First-principles data

crystal & space group & functional & result \\
\hline
Ge₇Si & P4̄3m & r²SCAN+rVV10 & unit-cell volume (8 atoms) 177.8 Å³ \\
NaBS₂ & I4̄2d & r2SCAN & conventional cell volume 264.0 Å³; number of formula units Z 4 \\
W₃Ni & Pbcm & r2SCAN & volume of the conventional unit cell (80 atoms) 1162 Å³ \\
SrAu2SiTe3Se & P1 & HSE06 & unit cell volume 254.2 Å³; number of formula units Z 1 \\